Simulation summary

A 2D sheet of NiO$_8$Cl$_2$ (in-plane strain: +1%, biaxial) was studied in r2SCAN meta-GGA, where its theoretical VBM–CBM gap equals 3.02 eV.

TcP (Pnma, #62) was studied in r2SCAN meta-GGA, where its pressure derivative of the highest zone-centre vibrational frequency equals 2.60 cm⁻¹ per GPa, its Gruneisen parameter of the highest-frequency Gamma-point phonon equals 1.39, its Raman pressure coefficient ∂ω/∂p (highest-frequency Raman line) equals 2.58 cm⁻¹ per GPa, its minimum Grüneisen parameter of zone-center modes above 50 cm⁻¹ equals 1.30 and its B (hydrostatic compression) equals 231 GPa.

Cs2TeSeS (Cc) was studied in r2SCAN+rVV10, where its theoretical smallest direct band-gap energy E$_g$,dir equals 1.30 eV.

Within DFT (PBE), YAl$_4$B (P6/mmm, #191) is found to have a magnetic moment per atom of 0.00 Bohr magnetons per atom.

Within r2SCAN, for the best-conducting or the mean polarisation, Li3MgPd2Si2 (P-4m2) is found to have a lowest plasmon resonance energy (max-conductivity or avg. polarization) of 2.61 eV.

ZrVWC$_2$ (R3m, #160) was studied in DFT (PBEsol), where its wavenumber of the lowest-lying optical phonon at the Brillouin zone centre (negative if imaginary) equals 118.8 cm⁻¹, its ab-plane electron-phonon resistivity at 300 K equals 21.30 μΩ-cm, its e-ph resistivity at 300 K (I ∥ c) equals 21.12 μΩ-cm, its λ equals 0.363 and its electron mean free path λ (300 K) equals 7.679 nm.

Within r2SCAN meta-GGA, Ca$_3$EuH$_8$ (Cmmm, #65) is found to have a cell volume per atom of 13.7 Å^3/atom.

Within r2SCAN+U, ZnCo$_2$F$_6$ (P4$_2$/mnm, #136) is found to have a magnetic moment per atom of 0.00 Bohr magnetons per atom.

Within r2SCAN meta-GGA, YCuSe$_2$ (P3m1, #156) (carriers: holes, per-atom: 0.1) is found to have a r2SCAN superconducting transition temperature at a doping of 0.1 holes per atom of 0.0 K, a superconducting T$_c$ from an anisotropic r2SCAN calculation at a hole concentration of 0.1 per atom of 0.0 K, a λ (r2SCAN, 0.1 holes/atom) of 0.19 and a r2SCAN ω$_{ln}$ for hole doping of 0.1 per atom of 11.9 meV.

Within r2SCAN+U, CeYSc2O6 (P21/m) is found to have an enthalpy of formation of -3.91 eV/atom.

SrLa3Bi3Te (P4/mmm) was studied in r2SCAN meta-GGA, where its magnetic moment per atom equals 0.00 Bohr magnetons per atom.

Within r2SCAN+rVV10, Ga4SeS3 (R3m) is found to have a theoretical Kane energy parameter of the lowest vertical band-to-band transition of 2.21 eV.

Within a study of an altermagnet's splitting in HSE06 (with r2SCAN+rVV10's k-mesh correction), CsCrBr$_2$Cl (Pbcn, #60) (remark: from a coarse k-mesh) is found to have a mean AM spin splitting at the HSE06 level of 0.002 eV.

Within r2SCAN+U, TlFeCl$_6$ (R-3, #148) is found to have a largest local moment of 4.05 μB, a μ$_{0M}$ of 0.00 T and an E(lowest non-FM order) − E(FM) of -8.3 meV per magnetic atom.

Within DFT (PBEsol), TiNbN$_2$ (P-3m1, #164) is found to have a wavenumber of the lowest-lying optical phonon at the Brillouin zone centre (negative if imaginary) of 128.7 cm⁻¹, an ab-plane electron-phonon resistivity at 300 K of 60.78 μΩ-cm, an e-ph resistivity at 300 K (I ∥ c) of 31.62 μΩ-cm, a λ of 0.576 and an electron mean free path λ (300 K) of 4.043 nm.

Within WC, Zr$_4$Al$_2$CN (P-3m1, #164) is found to have a near-Fermi-level density of states (DOS, window half-width ≈ 0.4 eV) of 0.380 states/eV per atom.